DFT results

r²SCAN predicts that the rhodium antimonide RhSb (Pnma) has a root-mean-square displacement of rhodium atoms along a at 298 K of 0.074 Å, an rms displacement u$_{rms}$ of Rh along [010] at T = 298 K of 0.080 Å, a u$_{rms}$ of Rh along c at 298 K of 0.074 Å, a root-mean-square displacement of antimony atoms along a at 298 K of 0.070 Å, an rms displacement u$_{rms}$ of Sb along [010] at T = 298 K of 0.069 Å and a u$_{rms}$ of Sb along c at 298 K of 0.070 Å. r2SCAN+U gives inverse spinel NiGa$_{2}$O$_{4}$(1 1 0) surface (Imma) (a half-occupied layer of Ga termination above NiGaO$_{4}$) an on-site magnetic moment μ of the outermost Ni atoms of 1.63 μB. r2SCAN+U+rVV10 gives monoclinic KTi₂Cl₇ (No. 11) an electron effective mass of 13.00 m0. HSE gives Tl$_{2}$HCl$_{3}$ (P$\bar{1}$) a calculated energy gap of 4.3 eV. r²SCAN predicts that HfTi$_{2}$PdNi$_{3}$Sb$_{4}$ (Pm) has a ΔE$_{f}$ of -0.5 eV per atom. GGA-PBEsol gives Si$_{3}$GeC$_{2}$ (Cmc2$_{1}$) an electron effective mass of 0.30 m0. HSE predicts that In$_{3}$GaAl$_{2}$As$_{2}$Sb$_{4}$ (P1) has an onset of the high-absorption region (α ≥ 10/μm) of 2.000 eV, a reflectance at 589 nm of 39.22 %, a n(589 nm) of 4.246, an extinction coefficient at 589 nm of 0.650, a n(193 nm) of 1.058 and an extinction coefficient at 193 nm of 2.505. r²SCAN gives Cu$_{2}$Cr$_{3}$GeS$_{8}$(01$\bar{1}$2) surface (R$\bar{3}$m) (Cu termination above CrGeS$_{4}$) an electron work function of 5.6 eV. r²SCAN predicts that intermetallic Sc$_{3}$Cu$_{2}$In (P4/mmm) has a ΔE$_{f}$ of -0.4 eV per atom. r²SCAN gives intermetallic Fe$_{3}$Pd$_{4}$Cu$_{2}$ (C2/m) a mean Bader basin volume V$_{Bader}$ of Fe of 11.0 Å³, a mean Bader basin volume V$_{Bader}$ of Pd of 15.8 Å³ and a mean Bader basin volume V$_{Bader}$ of Cu of 12.2 Å³. HSE gives the scandium bismuth telluride Sc$_{3}$BiTe$_{2}$ (Immm) a N(E) within ~0.2 eV of E$_{F}$ of 0.512 states/eV per atom. r2SCAN+rVV10 and r2SCAN predicts that InGaAsP (R3m) has an average electronic dielectric constant of 11.24.